We ran LAK on alpha-W2C (P-3m1) and found that its mean atomic volume is 12.8 Å³ per atom.